Calculated properties

Li6TaNbO8 in P2 | DFT-r2SCAN (remark: the crystal is unstable) | upper limit of the electrochemical stability window vs. Li 3.44 V | reduction limit V_red (vs. Li) 1.07 V | span of the voltage stability range referenced to Li 2.38 V